| compound | space group | theory | result |
|---|---|---|---|
| Cd2TiSnO6 | R3 | PBEsol | unit-cell volume (hexagonal axes, 30 atoms) 373.2 Å³; volume per atom 12.44 Å³ |
| TaNb5Ir2 intermetallic | I4/mmm, #139 | HSE06 | volume of the conventional unit cell 269.8 Å³; number of formula units Z 2 |
| Rb2H2TeSe | Pmc21 | r2SCAN+rVV10 | volume of the conventional unit cell (12 atoms) 323.6 Å³ |
| cobalt nickel silicide Co2NiSi6 | Cmmm, #65 | GFN1-xTB (tight binding) | unit cell volume 503.4 Å³; number of formula units Z 4 |
| ordered Sc0.5Ga0.5N | P4/mmm, #123 | LDA | volume of the unit cell (4 atoms) 40.87 Å³ |
| GeSi5 | I-4m2, #119 | PBEsol | cell volume (12 atoms) 245.4 Å³ |
| scandium bismuth iron oxide ScBi2FeO6 | R3, #146 | PET-OMat-S (machine-learned potential) | volume of the unit cell (hexagonal axes) 403.9 Å³; number of atoms in the cell 30 |
| Zn4S2SeTe | I-42m | PBEsol | unit-cell volume 352.7 Å³; number of atoms in the cell 16 |